Simulation summary

TaNb3AsBi3 in Pmm2, +1.2% uniaxial strain along [010] by HSE -> average DOS within approximately ±0.2 eV of the Fermi level 0.203 states/eV per atom, strain energy 1.038 meV/atom, axial stress under uniaxial loading (tensile positive) 1.374 GPa
FeRh2In in Fm-3m by vdW-DF-cx -> average DOS within approximately ±0.2 eV of the Fermi level 1.094 states/eV per atom, average Fermi velocity 1.772 10⁵ m/s, spin polarisation in the vicinity of the Fermi level -82.88 %, maximum local spin moment 3.293 Bohr magnetons
PdAuAgCu in I-4m2 by r²SCAN -> average DOS within approximately ±0.2 eV of the Fermi level 0.275 states/eV per atom, average Fermi velocity 9.839 10⁵ m/s
CdHf3N4 in Pm-3m by GGA-PBEsol -> average DOS within approximately ±0.2 eV of the Fermi level 0.159 states/eV per atom, Hill shear modulus 152.2 GPa, E_Hill 381.8 GPa, C11 518.0 GPa, C12 129.4 GPa, C44 129.2 GPa
CrB2 in R-3m, on the lattice of MoB2 by r²SCAN -> average DOS within approximately ±0.2 eV of the Fermi level 0.497 states/eV per atom
Ni3Al in Fm-3m by HSE -> average DOS within approximately ±0.2 eV of the Fermi level 0.357 states/eV per atom, average Fermi velocity 5.471 10⁵ m/s
Mn6IrCo in P4/mmm by r²SCAN -> average DOS within approximately ±0.2 eV of the Fermi level 1.288 states/eV per atom
BaPt4Si4 (100) surface in I4/m, 16.9 Å film by HSE (remark: doubtful) -> average DOS within approximately ±0.2 eV of the Fermi level 0.212 states/eV per atom
InGa2N2As in P3m1, +1.2% biaxial strain in the (10-10) plane by GGA-PBEsol -> average DOS within approximately ±0.2 eV of the Fermi level 0.108 states/eV per atom, strain energy 2.603 meV/atom, avg. in-plane stress (+ = tension) 2.178 GPa
TaW2Mo, (010) thin film, about 11 Å thick (on the ordered crystal's own axes), with Ru for the outermost Mo by MS-PBEl -> average DOS within approximately ±0.2 eV of the Fermi level 0.604 states/eV per atom
Sc2PdRh in P4/mmm by HSE -> average DOS within approximately ±0.2 eV of the Fermi level 0.346 states/eV per atom, average Fermi velocity 7.471 10⁵ m/s, Hill shear modulus 49.65 GPa, E_Hill 132.4 GPa, C11 207.0 GPa, C12 84.81 GPa
ZrPt2Se4Te2 in P3m1 by r2SCAN+rVV10+SOC -> average DOS within approximately ±0.2 eV of the Fermi level 0.197 states/eV per atom
MnFe2Si in Fm-3m, +1.5% uniaxial strain along [001], other dimensions held by LDA -> average DOS within approximately ±0.2 eV of the Fermi level 1.025 states/eV per atom, average Fermi velocity 1.303 10⁵ m/s, spin polarisation in the vicinity of the Fermi level 95.59 %, maximum local spin moment 2.296 Bohr magnetons
TiWC2 in R3m by HSE -> average DOS within approximately ±0.2 eV of the Fermi level 0.036 states/eV per atom
HfZrGeP in R3m by MS-B86bl -> average DOS within approximately ±0.2 eV of the Fermi level 0.753 states/eV per atom, average Fermi velocity 3.357 10⁵ m/s
SrAuZn in Imma, on the lattice of SrRhZn by optB86b-vdW -> average DOS within approximately ±0.2 eV of the Fermi level 0.563 states/eV per atom
MnFePdNi (11-20) surface in P3m1, 3.8 Å film by r²SCAN -> average DOS within approximately ±0.2 eV of the Fermi level 0.685 states/eV per atom, spin polarisation in the vicinity of the Fermi level -60.56 %, maximum local spin moment 4.133 Bohr magnetons
BaMgAu2Al2 in P-3m1 by LDA -> average DOS within approximately ±0.2 eV of the Fermi level 0.456 states/eV per atom
MgY5Sc4 in P4/mmm by HSEsol -> average DOS within approximately ±0.2 eV of the Fermi level 1.342 states/eV per atom
InS in F-43m, at 1.5 GPa by r²SCAN -> average DOS within approximately ±0.2 eV of the Fermi level 0.595 states/eV per atom, average Fermi velocity 4.555 10⁵ m/s, enthalpy relative to the I4/mmm phase 413.7 meV/atom
WC-type NbN in P-6m2, -2% uniaxial strain along [11-20] by r2SCAN+D3(BJ) -> average DOS within approximately ±0.2 eV of the Fermi level 0.081 states/eV per atom, strain energy 7.463 meV/atom, axial stress under uniaxial loading (tensile positive) -11.50 GPa
ScCu4Al in F-43m by vdW-DF-C09 -> average DOS within approximately ±0.2 eV of the Fermi level 0.172 states/eV per atom
PtZn2 in P-3m1 by HSE -> average DOS within approximately ±0.2 eV of the Fermi level 0.300 states/eV per atom
Mo3Co2NiSi3 in P3m1, -2% uniaxial strain along [1-100] by HSE -> average DOS within approximately ±0.2 eV of the Fermi level 0.386 states/eV per atom, strain energy 1.246 meV/atom, axial stress under uniaxial loading (tensile positive) -1.954 GPa